Computed values

wolframite indium niobate by DFT (r2SCAN) → volumetric mass density 6.22 g/cm^3, decomposition energy (negative if stable) -54 meV per atom, E_coh 5.88 eV per atom